First-principles data

* V2Rh3 (Immm), at 12 GPa: r2SCAN minimum optical phonon frequency ω<sub>min</sub> at the Γ point (imaginary modes negative) 100.1 cm^-1
* Mg2SiO4 (Fd-3m): r2SCAN minimum optical phonon frequency ω<sub>min</sub> at the Γ point (imaginary modes negative) 209.4 cm^-1, relative permittivity ε<sub>r</sub> (electronic contribution, averaged over directions) 2.901, direction-averaged n(0) 1.703, Δn (n<sub>e</sub> − n<sub>o</sub>) 0.000 [measured: Mg2SiO4 (forsterite): refractive index 1.67 (at 589 nm, single value for birefringent crystal); Mg2SiO4 (forsterite, Pnma): size of the birefringence 0.035 (at 589 nm)]
* NbRhCu4 (F-43m): PBEsol minimum optical phonon frequency ω<sub>min</sub> at the Γ point (imaginary modes negative) 98.09 cm^-1
* RbAsH<sub>2</sub> (Imm2): PBEsol minimum optical phonon frequency ω<sub>min</sub> at the Γ point (imaginary modes negative) 65.45 cm^-1, relative permittivity ε<sub>r</sub> (electronic contribution, averaged over directions) 3.644, direction-averaged n(0) 1.909
* LaFeNiSi<sub>2</sub> (I-4m2): PBEsol minimum optical phonon frequency ω<sub>min</sub> at the Γ point (imaginary modes negative) 154.5 cm^-1
* CaLa2Se3 (P-3m1): HSE06 minimum optical phonon frequency ω<sub>min</sub> at the Γ point (imaginary modes negative) 87.98 cm^-1
* BiSbAlS<sub>4</sub>Cl (Cm), at the lattice parameters of BiSbAlS<sub>4</sub>Br: rVV10 minimum optical phonon frequency ω<sub>min</sub> at the Γ point (imaginary modes negative) 43.87 cm^-1
* Li<sub>2</sub>MgCl<sub>2</sub>Br<sub>2</sub> (Cmmm): SevenNet-0+D3(BJ) (machine-learned potential) minimum optical phonon frequency ω<sub>min</sub> at the Γ point (imaginary modes negative) 80.44 cm^-1
* SrCa2Te3 (P-3m1): PET-OMat-S (machine-learned potential) minimum optical phonon frequency ω<sub>min</sub> at the Γ point (imaginary modes negative) 63.89 cm^-1
* NaAlAsH (P6<sub>3</sub>mc), at p = 12 GPa: PET-MAD-S 1.6 (machine-learned potential) minimum optical phonon frequency ω<sub>min</sub> at the Γ point (imaginary modes negative) 96.71 cm^-1
* Tl<sub>2</sub>VF<sub>6</sub> (Fm-3m), [111] axis strained uniaxially by +1.6%: PBEsol minimum optical phonon frequency ω<sub>min</sub> at the Γ point (imaginary modes negative) 43.47 cm^-1
* Co<sub>2</sub>Ni<sub>4</sub>In<sub>2</sub>BC (I4/mmm): SevenNet-l3i5 (machine-learned potential) minimum optical phonon frequency ω<sub>min</sub> at the Γ point (imaginary modes negative) -51.36 cm^-1